{"compound": "C₁₀H₁₀FNO₃S", "space_group": "P1̄", "method": "r2SCAN+rVV10 shifted to the HSE06 gap", "calculated absorption onset relative to the band gap [eV]": 0.01, "photon energy at which the direct absorption coefficient reaches 10 μm⁻¹ [eV]": 4.14, "589 nm absorption coefficient due to k-conserving transitions [per μm]": 0.00, "photovoltaic efficiency limit of a 0.5 μm film from direct optical transitions [%]": 11.0}
{"compound": "Ba₈Sb₄H₂O", "space_group": "I4/mmm", "method": "r2SCAN+rVV10 shifted to the HSE06 gap", "calculated absorption onset relative to the band gap [eV]": 0.03, "photon energy at which the direct absorption coefficient reaches 10 μm⁻¹ [eV]": 2.11, "589 nm absorption coefficient due to k-conserving transitions [per μm]": 10, "photovoltaic efficiency limit of a 0.5 μm film from direct optical transitions [%]": 31.2}
{"compound": "BaIrO₄", "space_group": "P1̄", "method": "r2SCAN shifted to the HSE06 gap", "calculated absorption onset relative to the band gap [eV]": 0.02, "photon energy at which the direct absorption coefficient reaches 10 μm⁻¹ [eV]": 1.91, "589 nm absorption coefficient due to k-conserving transitions [per μm]": 5.7, "photovoltaic efficiency limit of a 0.5 μm film from direct optical transitions [%]": 26.1}
{"compound": "Rb₂As₂Se₃S", "space_group": "P1", "method": "r2SCAN+rVV10 shifted to the HSE06 gap", "calculated absorption onset relative to the band gap [eV]": 0.27, "photon energy at which the direct absorption coefficient reaches 10 μm⁻¹ [eV]": 2.72, "589 nm absorption coefficient due to k-conserving transitions [per μm]": 0.00, "photovoltaic efficiency limit of a 0.5 μm film from direct optical transitions [%]": 10.6}